Computed values

Within r²SCAN, NdNi₂As₂ (space group #139) is found to have a shortest Ni–As bond length of 2.35 Å and a shortest Nd–As bond length of 3.18 Å.